First-principles data

DFT (PBE) predicts that zinc telluride (ZnTe) has a unit cell volume of 236.0 Å³ and a number of atoms in the cell of 8.

r2SCAN meta-GGA predicts that KTeF5 (P4/nmm) has a cell volume V of 230.0 Å³, a number of formula units Z of 2 and a volume per atom of 16.43 Å³.

rSCAN gives MgZn2O3 (I-4m2) a unit cell volume of 141.4 Å³ and a number of atoms in the cell of 12.

mBEEF gives Rb4PdPtH4 (Cmmm) a volume of the conventional unit cell (20 atoms) of 497.3 Å³.

LAK gives sodium magnesium fluoride (NaMgF₃) (Pnma, #62) a cell volume V of 218.2 Å³ and a number of atoms in the cell of 20.

PET-OMat-S+D3(BJ) (machine-learned potential) gives SnZrS₄ (P-3m1, #164) a volume of the conventional unit cell of 133.2 Å³, a number of atoms in the cell of 6 and a volume per atom of 22.20 Å³.

r2SCAN meta-GGA predicts that LaScSe₃ (P2₁/m, #11) has a unit-cell volume (Z = 2) of 274.3 Å³.

DFT (PBEsol) predicts that In2Si2O7 (C2/m) has a cell volume V (22 atoms) of 265.2 Å³.

GAM predicts that TaSiP (P4/nmm) has a unit cell volume of 83.18 Å³ and a number of formula units Z of 2.

DFT (PBEsol) predicts that In₇P₂As₃Sb₂ (R3m, #160) has a unit cell volume (hexagonal axes) of 1223 Å³ and a number of atoms in the cell of 42.

PET-MAD-S 1.6 (machine-learned potential) predicts that Al₂In₂Sc₃Zr (I4mm, #107) has a unit-cell volume of 330.8 Å³ and a number of atoms in the cell of 16.

r2SCAN meta-GGA gives Al₅Cu₄Ni (P4/mmm, #123) a unit cell volume (10 atoms) of 126.5 Å³ and a volume per atom of 12.65 Å³.

HSE06 hybrid DFT predicts that Mo₂Ta₅ (C2/m, #12) has a conventional cell volume (14 atoms) of 241.3 Å³.

PET-OMAD-S (machine-learned potential) gives Zr₄CN₂ (Imma, #74) a unit-cell volume (28 atoms) of 388.3 Å³.

r2SCANh gives Li3TlO2 (R-3m) a unit-cell volume (hexagonal axes) of 420.5 Å³ and a number of formula units Z of 6.

HSE06 hybrid DFT gives HgLi₂SiSe₄ (Fmm2, #42) a unit cell volume of 767.7 Å³ and a number of formula units Z of 4.

DFT (PBEsol) predicts that SrLiH₂Br (P4/nmm, #129) has a unit cell volume of 181.8 Å³ and a number of formula units Z of 2.

r2SCAN meta-GGA gives Ca2NbIr4Ge3 (P-4m2) a cell volume V (Z = 1) of 183.5 Å³ and a volume per atom of 18.35 Å³.

r2SCAN+U gives V₂SrO₄ (I4₁/amd, #141) a conventional cell volume of 357.6 Å³ and a number of atoms in the cell of 28.

r2SCAN+rVV10 predicts that TiZn₃Hg₈Te₁₂ (P1, #1) has a unit cell volume (Z = 1) of 786.2 Å³ and a volume per atom of 32.76 Å³.

DFT (PBEsol) predicts that HgLi₂SiS₃Se (Cm, #8) has a cell volume V of 335.6 Å³, a number of atoms in the cell of 16 and a volume per atom of 20.98 Å³.

HSE06+D3 gives InTeI (P21/c) a volume of the conventional unit cell of 437.9 Å³ and a number of formula units Z of 4.

r2SCAN meta-GGA predicts that AlNiPSe (R3m, #160) has a unit-cell volume (hexagonal axes, 12 atoms) of 233.9 Å³.

r2SCAN+U predicts that Na2CuCl4 (C2/m) has a conventional cell volume of 332.5 Å³, a number of formula units Z of 2 and a volume per atom of 23.75 Å³.

HSE06+D3 predicts that monticellite (calcium magnesium orthosilicate) (Pnma, #62) has a unit cell volume (Z = 4) of 331.0 Å³ and a volume per atom of 11.82 Å³.

HSE06 hybrid DFT gives WTa₅ (P-1, #2) a conventional cell volume of 106.2 Å³, a number of formula units Z of 1 and a volume per atom of 17.70 Å³.

r2SCAN meta-GGA predicts that AlNi₂Nd₂ (Immm, #71) has a unit cell volume of 200.1 Å³ and a number of formula units Z of 2.

DFT (PBEsol) predicts that SnCdSTe (Cm, #8) has a cell volume (32 atoms) of 801.6 Å³ and a volume per atom of 25.05 Å³.

r2SCAN meta-GGA gives Fe₄MnB₂P (I4/mcm, #140) a unit-cell volume (32 atoms) of 312.0 Å³.

r2SCAN meta-GGA predicts that Y2Ga5Al (I4/mmm) has a unit cell volume of 305.9 Å³ and a number of atoms in the cell of 16.

DFT-LDA gives Ga₃Y (Pm-3m, #221) a unit cell volume of 72.36 Å³ and a number of formula units Z of 1.

DFT (PBEsol) predicts that Nb4Rh4As3P (Pm) has a conventional cell volume of 177.9 Å³, a number of atoms in the cell of 12 and a volume per atom of 14.83 Å³.